Computed values

At the DFT-r2SCAN level, a defect pair of hafnium-site lanthanum and silicon-site phosphorus (La_Hf–P_Si) in hafnon (hafnium silicate) (remark: La_Hf–P_Si(-4) has rearranged away from the named sites; some electrons of La_Hf–P_Si(-4) may be the host's own; La_Hf–P_Si(-4) may not be converged) shows a trap level E_t − E_v (-2/-4) of 5.89 eV. According to DD-RSH-CAM, P on O's site in tetragonal BaTiO3 in P4mm (site 1b at 0.5 0.5 0.04) (remark: further charges may be stable; By its imaginary polar vibration the perfect crystal would distort at 0 K, and these numbers are for the undistorted form) has a trap level E_t − E_v (+3/-1) of 3.16 eV and a trap depth E_c − E_t (+3/-1) of 1.18 eV. According to r2SCAN with HSE06 band edges, copper-site vanadium in BaCu6Ge2S8 in Pbcm (site 8e at 0.05 0.0 0.63) (remark: further charges may be stable) has a trap level E_t − E_v (+2/+1) of 0.50 eV, a trap depth E_c − E_t (+2/+1) of 1.59 eV, a trap level E_t − E_v (+1/-1) of 1.70 eV, a trap depth E_c − E_t (+1/-1) of 0.39 eV, a trap level E_t − E_v (-1/-2) of 2.07 eV and a trap depth E_c − E_t (-1/-2) of 0.02 eV. At the r2SCAN+rVV10 with HSE06 band edges level, zinc-site lithium (Li_Zn) in CdZnTe2 in Cm (site 2a at 0.49 0 0.49) shows a trap level E_t − E_v (0/-1) of 0.04 eV and a trap depth E_c − E_t (0/-1) of 1.79 eV. At the r2SCAN with HSE06 band edges level, a phosphorus-site vacancy (V_P) in RuSi4P4 in P1 (site 1a at 0.16 0.02 0.32) shows a trap level E_t − E_v (+1/0) of 1.09 eV, a trap depth E_c − E_t (+1/0) of 1.15 eV, a trap level E_t − E_v (0/-1) of 1.28 eV, a trap depth E_c − E_t (0/-1) of 0.96 eV, a trap level E_t − E_v (-1/-2) of 1.86 eV and a trap depth E_c − E_t (-1/-2) of 0.38 eV. At the r2SCAN with HSE06 band edges level, S on Ge's site in GeS2 in I-42d shows a trap level E_t − E_v (-1/-2) of 2.46 eV and a trap depth E_c − E_t (-1/-2) of 1.25 eV. According to r2SCAN with HSE06 band edges, N on Te's site in IrSbTe in P213 (remark: further charges may be stable) has a trap level E_t − E_v (+3/+1) of 0.19 eV, a trap depth E_c − E_t (+3/+1) of 1.07 eV, a trap level E_t − E_v (+1/0) of 0.24 eV, a trap depth E_c − E_t (+1/0) of 1.02 eV, a trap level E_t − E_v (0/-1) of 0.59 eV and a trap depth E_c − E_t (0/-1) of 0.67 eV. At the DD-RSH-CAM level, a magnesium-on-zinc antisite (Mg_Zn) in Mg2CdZnS4 in I-42m (remark: further charges may be stable) shows a trap level E_t − E_v (+2/0) of 0.44 eV and a trap depth E_c − E_t (+2/0) of 3.86 eV.